Calculated properties

Q: What does PBEsol give for AgIn (P-3m1) (remark: doubtful)?
A: The density of states within about 0.2 eV of the Fermi level is 0.300 states/eV per atom and the mean Fermi velocity is 10.41 10⁵ m/s.

Task: estimate the r2SCAN result for Cr2TaNbO8 (Imm2).
Answer: volume 10.9 Å³ per atom

Task: estimate the r²SCAN+rVV10 result for TiOF2 (C2).
Answer: density 3.42 g/cm³ and cohesive energy 5.96 eV/atom
As measured, TiOF2 (cubic, Pm-3m) has a density of 3.09 g/cm³ (X-ray diffraction).

Task: estimate the rev-vdW-DF2 result for a two-dimensional crystal of Bi1 Sb1 Se1 Te2 (P2/m) (thickness 1 layer) (remark: doubtful: the k-mesh, or the interpolation on it, may be too coarse).
Answer: cleavage energy 0.31 J/m²